Calculated properties

crystal & space group & system & theory & remark & result \\
\hline
As3Fe2P5Si8 & P1 & P1 ordered phase, 42% dissimilar pairs & PET-OMat-S (machine-learned potential) & - & E_rel (reference: P1 ordering, 58% unlike pairs) -0.493 meV/atom \\
Bi6MgO20P4 & P-1 & - & r2SCAN shifted to the HSE06 gap + SOC & - & n (λ = 589 nm, E at 33° to a) 2.08; refractive index for 589 nm light polarised at an angle of 49° to the b-axis 2.13; refractive index at 589 nm at 18° to the c axis 2.14 \\
RhPd2PtGa2 & Pmc21 & - & r²SCAN & - & V_zz at the Rh nucleus -2.94 ×10²¹ V/m²; asymmetry parameter of the electric field gradient at Rh 0.41 \\
Cu2Ga2SSe3 & C2 & - & r²SCAN & - & highest polar LO phonon frequency 349 cm-1 \\
AsCsSe4Sr & P21 & - & HSE & - & theoretical smallest direct band-gap energy E_g,dir 2.15 eV \\
AgHf5Mn4 & P4/mmm & - & r2SCAN + SOC & - & MAE density 10.2 MJ/m³; magnetocrystalline anisotropy energy 5.6 meV per magnetic atom; magnetic anisotropy field H_K 76 T; dimensionless magnetic hardness (κ) 10.56; theoretical (BH)_max 23 kJ/m³; net spin magnetization 0.34 T \\
Nb3Te2 & I4/mmm & - & r2SCAN+rVV10 & - & formation enthalpy -0.41 eV atom⁻¹ \\
O3PdSr2 & Immm & - & r²SCAN & - & electron band mass 0.52 m0 \\
LaOSbZn & P4/nmm & La vacancy defect (v_La), optimal growth conditions for forming the defect & r2SCAN with HSE06 band edges & - & defect formation energy at mid-gap 1.31 eV \\
Li2Na2Se4Ti & I-42m & - & r2SCAN+rVV10 & - & V_zz at the Na nucleus 0.46 ×10²¹ V/m²; asymmetry parameter of the electric field gradient at Na 0.27; magnitude of the Na quadrupole coupling constant 1.15 MHz; max. NQR freq. (Na) 0.579 MHz; V_zz at the Li nucleus -0.056 ×10²¹ V/m²; asymmetry parameter of the electric field gradient at Li 0.38 \\
GaIr4La2Sn3 & P-4m2 & - & r²SCAN & - & optical dielectric constant (real part, 633 nm) 1.3; imaginary part of the dielectric function at 633 nm 17 \\
CoMo2Ni & Pmmm & - & r²SCAN & - & R at λ = 450 nm 61 %; R at λ = 550 nm 61 %; R at λ = 633 nm 62 %; R at λ = 650 nm 63 % \\
S6SeSn4Te & P3m1 & - & r2SCAN+rVV10 & - & DOS within ~0.4 eV of E_F 0.149 states/eV per atom \\
YBiS3 & P21/m & at 300 K & r2SCAN+rVV10 & - & κ_ph 3.6 W m⁻¹ K⁻¹; isotopically pure κ_ph 3.6 W m⁻¹ K⁻¹; lattice thermal conductivity at a grain size of 100 nm 2.2 W m⁻¹ K⁻¹; lattice thermal diffusivity α_L 2.4 mm²/s; ρc_v 1.50 MJ/(m³ K); mode-heat-capacity-weighted average anharmonic linewidth as a percentage of frequency 1.8 \\
gallium germanium telluride & R-3m & F atom occupying a Te lattice site (F_Te), optimal growth conditions for forming the defect & r2SCAN+rVV10 with HSE06 band edges & further charges may be stable & formation energy at the VBM for charge state +1 1.67 eV; formation energy at the VBM for charge state 0 1.81 eV; formation energy at the VBM for charge state -1 1.88 eV; formation energy at the VBM for charge state -2 3.39 eV; formation energy at the VBM for charge state -3 3.99 eV \\
PbMgSn2Cl8 & P2/m & - & r2SCAN+rVV10 & - & electron band mass 1.00 m0 \\
Rh2WZn2 & Cmmm & - & r²SCAN & - & V_zz at the W nucleus 4.77 ×10²¹ V/m²; asymmetry parameter of the electric field gradient at W 0.36; V_zz at the Rh nucleus 3.76 ×10²¹ V/m²; asymmetry parameter of the electric field gradient at Rh 0.23; V_zz at the Zn nucleus -1.65 ×10²¹ V/m²; asymmetry parameter of the electric field gradient at Zn 0.06 \\
Hf2Ta2C3 & C2/m & - & r²SCAN & - & interband contribution to ε_2 at 0.5 eV 52; interband contribution to ε_2 at 0.75 eV 45; interband contribution to ε_2 at 1 eV 33; interband contribution to ε_2 at 1.25 eV 27; interband contribution to ε_2 at 1.5 eV 23; interband contribution to ε_2 at 2 eV 16 \\
Al3AuCoNiZr3 & P-6 & - & r²SCAN & - & electronic DOS at the Fermi energy 0.33 per eV per atom \\
KLi4NbO5 & P-1 & K vacancy & r2SCAN with HSE06 band edges & further charges may be stable & zero-phonon line energy E_ZPL for capture of an electron by the defect with charge 0 4.40 eV; Franck-Condon shift d_FC for capture of an electron by a center of charge 0 1.51 eV; mean phonon energy of the q → q − 1 electron-capture transition with q = 0 59 meV; lower bound on the Huang–Rhys factor S for electron capture in charge state 0 25.7; classical electron capture barrier ΔE_b (initial charge 0) 1.38 eV; free-to-bound emission peak (radiative electron capture, initial q = 0) 2.89 eV \\
melilite-type BeCa2O7Si2 & - & - & HSE & - & theoretical bandgap energy 6.89 eV \\
Ti2IBr2Cl & Pmn21 & - & r2SCAN+U+rVV10 & - & Curie-Weiss temperature θ_CW -111 K \\
Cu2Pd4Pt3 & C2/m & - & r²SCAN & - & unscreened Drude ħω_p 4.40 eV; minimum unscreened ħω_p over polarizations 3.60 eV; plasmonic quality factor −ε_1/ε_2 at 633 nm 0.90; solar absorptance of an opaque sample 24 %; luminous transmittance of a 10 nm thick film 21 %; width of the energy range where the principal components of Re ε differ in sign 0.00 eV \\
thenardite-type cadmium orthosilicate & - & temperature: 600 K & r²SCAN & - & a-axis lattice thermal conductivity of a single 100 nm grain 1.6 W m⁻¹ K⁻¹; intragranular κ_lat along the b axis (grain size 100 nm) 1.6 W m⁻¹ K⁻¹; phonon thermal conductivity in the c direction inside one 100 nm grain 2.0 W m⁻¹ K⁻¹ \\